| compound | symmetry | case | theory | result | experimental value |
|---|---|---|---|---|---|
| P4mm BaTiO3(100) on I-42m Cu2ZnSiTe4(110) | - | - | r2SCAN+rVV10 with HSE06 band edges | valence-band offset (BaTiO3 minus Cu2ZnSiTe4) -2.73 eV; conduction-band offset (BaTiO3 minus Cu2ZnSiTe4) -0.320 eV | - |
| zinc metagermanate (ZnGeO3) | C2/c | - | r2SCAN | shear modulus of elasticity 49.0 GPa; modulus of elasticity 127 GPa; Poisson's ratio ν 0.30; crystallographic density Dx 5.53 g/cm³; inverse volume compressibility 83.8 GPa; universal anisotropy index A^U 2.1 | - |
| PdAu3S4 | Cmmm | - | r2SCAN | crystallographic density Dx 8.07 g/cm³; cohesive energy (E_coh) 3.40 eV atom⁻¹; electronic density of states at the Fermi level N(EF) 0.381 per eV per atom | - |
| cadmium fluoride (CdF2) | Pnma | - | DD-PBE0 | theoretical band-gap energy 7.1 eV | CdF2 (cubic fluorite, Fm-3m): band gap 8.0 eV |
| Rh5NiLa8 | I-4 | - | r2SCAN | number of 5d electrons per lanthanum atom in filled states 2.1; occupied La 5d band center relative to the Fermi level -2.02 eV; number of 4f electrons per lanthanum atom in filled states 0.2; occupied La 4f band center relative to the Fermi level -1.86 eV; number of 3d electrons per nickel atom in filled states 8.9; occupied Ni 3d band center relative to the Fermi level -1.69 eV | - |
| Ni2MgY2 | P4/mbm | - | r2SCAN | mean imaginary part of the interband dielectric function from 800 to 2500 nm 45 | - |
| CuPt-ordered In0.5Ga0.5Sb | - | - | r2SCAN+rVV10 | formation energy -0.2 eV atom⁻¹ | - |
| ordered Mg0.5Zn0.5Se | R3m | Se_Zn | HSE06 | (+2/+1) double donor level above the valence band 0.29 eV; (+2/+1) double donor level below the conduction band 2.48 eV; (+1/0) donor level above the valence band 0.75 eV; (+1/0) donor level below the conduction band 2.02 eV; (0/-1) acceptor level above the valence band 2.01 eV; (0/-1) acceptor level below the conduction band 0.76 eV | - |